Calculated properties

formula & space group & method & aa component of the lattice thermal conductivity tensor at 300 K (phonon Boltzmann equation, DFT-HSE06) [W/m-K] & κ_L along b at 300 K (BTE, HSE06) [W/m-K] & HSE06 κ_ph(300 K) along the crystallographic c axis from the Peierls–Boltzmann equation [W/m-K] & Λ_50 at 300 K (phonon BTE, HSE06) [nm] & average isotopically pure lattice thermal conductivity at 300 K (BTE, HSE06) [W/m-K] & 4ph share of the total scattering rate of heat-carrying phonons at 300 K (HSE06 phonon BTE) [%] \\
\hline
Ag2HgGeTe4 & I-4 & HSE06 hybrid DFT & 0.80 & 0.80 & 0.77 & 55.4 & 0.79 & 27.0 \\
Ca₃Al₃NbSi₂O₁₄ & P321 & HSE06 hybrid DFT & 1.65 & 1.65 & 1.90 & 1.4 & 1.75 & 19.1 \\